According to r2SCAN, orthorhombic aluminum vanadate (AlVO4) (Cmcm) has an Al-site Vzz of 0.72 ×10²¹ V/m², an EFG asymmetry parameter η at the Al site of 0.55, a magnitude of e²qQ/h at the Al site of 2.56 MHz, a highest nuclear quadrupole resonance frequency of aluminum of 0.730 MHz, a V-site Vzz of 2.29 ×10²¹ V/m² and an EFG asymmetry parameter η at the V site of 0.07.
At the r²SCAN+U level, trigonal CsFeIrO6 (P312) shows a Cs-site Vzz of -3.32 ×10²¹ V/m², an EFG asymmetry parameter η at the Cs site of 0.00, a magnitude of e²qQ/h at the Cs site of 0.275 MHz, a highest nuclear quadrupole resonance frequency of cesium of 0.059 MHz, a Fe-site Vzz of -0.57 ×10²¹ V/m² and an EFG asymmetry parameter η at the Fe site of 0.00.
According to r²SCAN+rVV10, ZnInGaTe2S2 (P1) has a Zn-site Vzz of -1.37 ×10²¹ V/m², an EFG asymmetry parameter η at the Zn site of 0.81, a magnitude of e²qQ/h at the Zn site of 4.04 MHz, a highest nuclear quadrupole resonance frequency of zinc of 1.10 MHz, an In-site Vzz of 1.60 ×10²¹ V/m² and an EFG asymmetry parameter η at the In site of 0.20.
According to r2SCAN, Sc4Co3Zn (P4/mmm) has a Sc-site Vzz of 0.36 ×10²¹ V/m², an EFG asymmetry parameter η at the Sc site of 0.67, a magnitude of e²qQ/h at the Sc site of 1.92 MHz, a highest nuclear quadrupole resonance frequency of scandium of 0.392 MHz, a Zn-site Vzz of -0.05 ×10²¹ V/m² and an EFG asymmetry parameter η at the Zn site of 0.00.
According to r2SCAN, hexagonal perovskite BaLa4Ti4O15 has a Ba-site Vzz of 4.37 ×10²¹ V/m², an EFG asymmetry parameter η at the Ba site of 0.00, a magnitude of e²qQ/h at the Ba site of 24.9 MHz and a highest nuclear quadrupole resonance frequency of barium of 12.5 MHz.
At the r2SCAN level, CaTiSb(PO4)3 (R3c) shows a Ca-site Vzz of -1.45 ×10²¹ V/m², an EFG asymmetry parameter η at the Ca site of 0.00, a magnitude of e²qQ/h at the Ca site of 1.43 MHz, a highest nuclear quadrupole resonance frequency of calcium of 0.307 MHz, a Ti-site Vzz of -0.76 ×10²¹ V/m² and an EFG asymmetry parameter η at the Ti site of 0.00.
At the r2SCAN level, monoclinic Ca3Au4Si2 (C2/m) shows a Si-site Vzz of 1.78 ×10²¹ V/m².
At the r2SCAN level, orthorhombic calcium orthogermanate (Ca2GeO4) (Fddd) shows a Ca-site Vzz of -4.82 ×10²¹ V/m², an EFG asymmetry parameter η at the Ca site of 0.46, a magnitude of e²qQ/h at the Ca site of 4.76 MHz, a highest nuclear quadrupole resonance frequency of calcium of 0.997 MHz, a Ge-site Vzz of 5.72 ×10²¹ V/m² and an EFG asymmetry parameter η at the Ge site of 0.68.
According to r2SCAN, cubic ZnRh5S8 (F-43m) has a Zn-site Vzz of 0.00 ×10²¹ V/m².
According to r2SCAN, tetragonal HfAg2 (I4/mmm) has a Hf-site Vzz of 9.81 ×10²¹ V/m², an EFG asymmetry parameter η at the Hf site of 0.00, a magnitude of e²qQ/h at the Hf site of 800 MHz, a highest nuclear quadrupole resonance frequency of hafnium of 171 MHz and an Ag-site Vzz of -0.04 ×10²¹ V/m².
According to r2SCAN, monoclinic lanthanum indate (LaInO3) (P2_1/m) has a La-site Vzz of 10.3 ×10²¹ V/m², an EFG asymmetry parameter η at the La site of 0.12, a magnitude of e²qQ/h at the La site of 51.1 MHz, a highest nuclear quadrupole resonance frequency of lanthanum of 10.9 MHz, an In-site Vzz of 15.2 ×10²¹ V/m² and an EFG asymmetry parameter η at the In site of 0.59.
According to r2SCAN, tetragonal Mg4IrZn (I4/mcm) has a Mg-site Vzz of -2.43 ×10²¹ V/m², an EFG asymmetry parameter η at the Mg site of 0.98, a magnitude of e²qQ/h at the Mg site of 11.7 MHz, a highest nuclear quadrupole resonance frequency of magnesium of 3.10 MHz, a Zn-site Vzz of -9.84 ×10²¹ V/m² and an EFG asymmetry parameter η at the Zn site of 0.00.